Simulation summary

CsHf4Ti2Si10Te2 (P-4m2) was studied in r²SCAN+rVV10, where its volume of the unit cell (19 atoms) equals 350.2 Å³.

Within r2SCAN, RuCuZn2 (Fm-3m) is found to have a volume of the conventional unit cell of 205.8 Å³, a number of formula units Z of 4 and a volume per atom of 12.87 Å³.

CaYAgTe2Se (Cmcm) was studied in r²SCAN+rVV10, where its unit cell volume equals 653.0 Å³ and its number of atoms in the cell equals 24.

Mg2CdHg2Te5 (C222) was studied in r²SCAN+D4, where its cell volume V equals 1372 Å³, its number of atoms in the cell equals 40 and its volume per atom equals 34.31 Å³.

Within BEEF-vdW, GdPt2 (Fd-3m) is found to have a unit cell volume (Z = 8) of 471.1 Å³.

Within PBE+D3(BJ), Ti2CS2 (I4/mmm) is found to have a cell volume (10 atoms) of 165.9 Å³ and a volume per atom of 16.59 Å³.

Mg3IrAu2 (P4/mmm) was studied in PET-OMat-S (machine-learned potential), where its unit cell volume equals 102.0 Å³ and its number of formula units Z equals 1.

thallium thiogallate (P3m1) was studied in LDA, where its unit cell volume (Z = 2) equals 183.9 Å³.

NiAg4Al5 (P3m1) was studied in r2SCAN, where its unit cell volume equals 156.2 Å³ and its number of formula units Z equals 1.

Within r²SCAN+U, RaYCuFeO5 (P4mm) is found to have a volume of the conventional unit cell (Z = 1) of 119.7 Å³.

Sn4Ge7Si (P3m1) was studied in PBEsol, where its cell volume V (Z = 1) equals 315.1 Å³ and its volume per atom equals 26.26 Å³.

Within HSE06+D3, CoTa2O6 (P42/mnm) (remark: D3 may have made this false) is found to have a unit cell volume (18 atoms) of 202.7 Å³ and a volume per atom of 11.26 Å³.